Ni2Pd7 (space group Fmmm)
functional: PBEsol+DMFT
largest lasting moment of a d shell in the paramagnet: 0.788 μB
largest instantaneous moment of a d shell: 1.058 μB

W2CoNi (space group C2/m, #12), (010)-oriented surface, 4.2 Å film
functional: PBEsol+DMFT
largest lasting moment of a d shell in the paramagnet: 0.624 μB
largest instantaneous moment of a d shell: 1.546 μB
mass enhancement of the quasiparticles: 1.626